Computed values

crystal & space group & system & functional & result \\
\hline
MgBeTe$_2$ & I$\bar{4}$2d, #122 & Sb$_{Te}$ & the study of a defect (r2SCAN+rVV10, against HSE06's band edges) & defect formation energy at mid-gap under the most favorable growth conditions 0.85 eV \\
NaScSe$_2$ & R$\bar{3}$m, #166 & H$_{i}$ & the study of a defect (r2SCAN+rVV10, against HSE06's band edges) & defect formation energy at mid-gap under the most favorable growth conditions 2.01 eV \\
rhombohedral Pb$_2$ScTaO$_6$ & - & Tl$_{Pb}$ & the study of a defect (r2SCAN, against HSE06's band edges) & defect formation energy at mid-gap under the most favorable growth conditions -0.27 eV; acceptor-related emission peak energy 2.15 eV \\
CuScSe$_2$ & P6$_3$mc, #186 & H$_{i}$ & the study of a defect (r2SCAN, against HSE06's band edges) & defect formation energy at mid-gap under the most favorable growth conditions 1.99 eV; formation energy of interstitial H⁺ with the Fermi level at the valence band maximum (H$_2$ gas reference) 1.30 eV \\
Au$_2$Re$_3$Se$_6$ & C2/c, #15 & H$_{i}$ & the study of a defect (r2SCAN, against HSE06's band edges) & defect formation energy at mid-gap under the most favorable growth conditions 1.45 eV; ΔE$_{form}$(H_i, q = +1) at the VBM 0.85 eV \\
Li$_2$MgS$_2$ & P$\bar{3}$m1, #164 & Li$_{Mg}$ & the study of a defect (r2SCAN+rVV10, against HSE06's band edges, with one trapped carrier's self-interaction removed) & defect formation energy at mid-gap under the most favorable growth conditions -0.70 eV \\